{"formula": "amorphous Al2HfO5", "case": "cerium dopant on an aluminum site (CeAl), site-averaged", "xc": "HSE06", "remark": "this method missed its lab check; a learned potential made the glass", "vertical defect level above Ev, charge state +1 to 0 [eV]": 4.33, "EC − Et, vertical transition +1 → 0 [eV]": 1.40, "vertical defect level above Ev, charge state 0 to +1 [eV]": 1.57, "EC − Et, vertical transition 0 → +1 [eV]": 4.16}
{"formula": "MgLaAuP2", "sg": "No. 156", "xc": "LDA", "hole effective mass (harmonic mean over directions) [m₀]": 0.293, "GH [GPa]": 43.32, "E_Hill [GPa]": 112.1, "elastic tensor component C11 [GPa]": 168.8, "elastic tensor component C12 [GPa]": 55.65}